| crystal | space group | functional | remark | E − E(P-4m2 ordering) [meV per atom] |
|---|---|---|---|---|
| BAlPSb | Pmm2 | r2SCAN | doubtful | 36.31 |